First-principles data

According to r2SCAN+DMFT at 600 K, paramagnetic, vanadium monoxide [C2/m] has a maximum instantaneous local moment along a single axis (DMFT) of 2.48 μ_B, a largest persistent on-site moment along one axis in the paramagnetic DMFT solution of 2.10 μ_B and an E_g (DMFT, paramagnetic) of 0.0 eV.